DFT results

V$_4$C$_3$ (space group Cmmm) was studied in DFT-r2SCAN, where its first-step mass gain due to Mg uptake equals 60.8 %.